Calculated properties

Formula & Space group & System & Method & Frequency at which the normalised accumulated lattice thermal conductivity for 100 nm crystallites reaches 50% [cm^-1] & Frequency at which the normalised accumulated lattice thermal conductivity for 100 nm crystallites reaches 90% [cm^-1] \\
\hline
Ga$_{2}$NiTeO$_{6}$ & C2/c & T/K = 300 & r²SCAN+U & 74 & 200 \\